Calculated properties

With hybrid DFT (HSE06), we obtain for interstitial Fe in 4H-SiC [P63mc] an ε(2+/+) − E<sub>v</sub> of 0.94 eV, an E<sub>c</sub> − ε(2+/+) of 2.21 eV, an ε(+/0) − E<sub>v</sub> of 2.08 eV, a donor ionization energy (+/0) of 1.06 eV, an acceptor ionization energy (0/-) of 2.59 eV and an E<sub>c</sub> − ε(0/-) of 0.55 eV.

With DFT (r2SCAN), we obtain for a (100)-oriented surface of Nb<sub>2</sub>VO<sub>6</sub> (niobium vanadium oxide) [P4<sub>2</sub>/mnm] (outermost layer 3 O, subsurface Nb<sub>2</sub>V) a direction-averaged surface stress (tensile positive) of -0.2 N/m.

With DFT (r2SCAN), we obtain for MgZn<sub>2</sub>P<sub>2</sub> (magnesium zinc phosphide) [P-3m1] a modulus of rigidity of 44 GPa and a modulus of elasticity in tension of 111 GPa.

With r2SCAN+SOC, we obtain for AgTaS<sub>3</sub> (silver tantalum sulfide) [Cmcm] (remark: The undoped crystal's own electrons and holes change the coefficient by 10 μV/K or more up to 10¹⁹ per cm³ at 300 K, up to 10²⁰ at 600 K and up to 10²⁰ at 900 K, and the second set's often at heavier doping and lower temperature too. Those values hang on the gap, and on giving electrons and holes the same relaxation time. r2SCAN usually makes a gap too narrow. HSE06 gives these bands a gap of 0.41 eV) an intrinsic Seebeck coefficient along the a axis at room temperature of -59 uV/K, an intrinsic Seebeck coefficient along the a axis at 600 K of -49 uV/K, an intrinsic Seebeck coefficient along the a axis at 900 K of -55 uV/K, an intrinsic b-axis thermopower at room temperature of -53 uV/K, an intrinsic b-axis thermopower at 600 K of -39 uV/K and an intrinsic b-axis thermopower at 900 K of -30 uV/K.

With DFT (PBEsol), we obtain for a V<sub>Y</sub><sup>0</sup> center in YCoGe (yttrium cobalt germanide) [P4/nmm] (24-atom supercell, elemental reference states) a ΔE<sub>f</sub> of 3.29 eV.

Calculations on intermetallic Y<sub>2</sub>FeSn<sub>6</sub> [Cmmm] with DFT (r2SCAN) yield a largest sphere-integrated spin magnetic moment of 2.50 μ_B.

With hybrid DFT (HSE06), we obtain for CsNaZn<sub>2</sub>P<sub>2</sub> (cesium sodium zinc phosphide) [P-3m1] a calculated minimum vertical gap between the valence and conduction bands of 1.57 eV and a calculated band gap with SOC of 1.32 eV.

With r2SCAN+rVV10, we obtain for CsSeS [P-1] a hull distance of 49 meV atom⁻¹, an atomisation energy per atom of 3.01 eV per atom and a mass density of 3.84 g/cm³.

Calculations on intermetallic SrMgPdAg [R3m] with DFT (r2SCAN) yield a density of electronic states at ε<sub>F</sub> of 0.37 per eV per atom.

Calculations on Sr<sub>2</sub>NCl [R-3m] (calculated at 300 K) with DFT (r2SCAN) yield a median mean free path of heat-carrying phonons of 14 nm, a median velocity of the phonons responsible for heat conduction of 2.4 km s⁻¹ and a median relaxation time τ of the heat carriers of 6.0 ps.

Calculations on Ti<sub>2</sub>CrCoPt<sub>2</sub>Al<sub>2</sub> [F222] with PBEsol+DMFT yield a largest screened d-shell local moment in the paramagnetic phase of 0.505 μ_B, a largest instantaneous d-electron local moment of 1.882 μ_B and an effective mass enhancement of 1.493.

Calculations on Mg2Pb4TeSSe4 [C2/m] with PET-MAD-S 1.6 (machine-learned potential) yield a cell volume per atom of 27.0 Å3/atom.

With r2SCAN+rVV10, we obtain for Cs<sub>2</sub>KAg<sub>2</sub>Br<sub>7</sub> (cesium potassium silver bromide) [I4/mmm] an unscreened intraband plasma energy of 2.32 eV, a minimum unscreened plasma energy over polarizations of 0.22 eV, a ħω of the lowest plasmon of 1.61 eV, a width of the transparent window on the high-energy side of the plasmon of 0.00 eV, a plasmonic quality factor −ε<sub>1</sub>/ε<sub>2</sub> at 633 nm of 0.05 and a solar absorptance of an opaque sample of 69 %.

With DFT (r2SCAN), we obtain for CsNO<sub>3</sub> [P3<sub>1</sub>] an elastic modulus c<sub>11</sub> of 34.6 GPa, an elastic modulus c<sub>12</sub> of 13.4 GPa, an elastic modulus c<sub>13</sub> of 14.2 GPa, an elastic modulus c<sub>33</sub> of 33.6 GPa, an elastic modulus c<sub>44</sub> of 11.2 GPa and an elastic modulus c<sub>14</sub> of -0.3 GPa.

With DFT (r2SCAN), we obtain for CaAu2Al5 [Immm] an unscreened intraband plasma energy of 5.18 eV, a minimum unscreened plasma energy over polarizations of 4.64 eV, a ħω of the lowest plasmon of 14.84 eV, a solar absorptance of an opaque sample of 39 %, a T<sub>vis</sub> of a 10 nm film of 13 % and a hyperbolic bandwidth of 0.00 eV.

With HSE06+SOC, we obtain for Ca<sub>4</sub>Hf<sub>4</sub>O<sub>11</sub> (calcium hafnium oxide) [Pm] a Seebeck coefficient S of the undoped material at 900 K of 128 uV/K.